AMSET without the carriers' screening of phonons (r2SCAN's bands fitted to HSE06's, with spin-orbit coupling) predicts that Sr3Al2O6 in I4/mmm has a Fröhlich scattering fraction for electrons in the impurity-free crystal at 900 K of 100 %, an AMSET peak σS² along the most favourable axis divided by σS² along the least favourable axis at equal n-type doping and 900 K of 1000, a maximum n-type power factor along the best axis at 900 K (AMSET) of 3.8 μW/(cm K²), a σ (AMSET, ne = 10¹⁹ cm⁻³, T = 900 K) of 4 S/cm and an electron drift mobility μ computed using AMSET at a carrier density of 10¹⁹ cm⁻³ and 900 K of 3 cm²/(V s).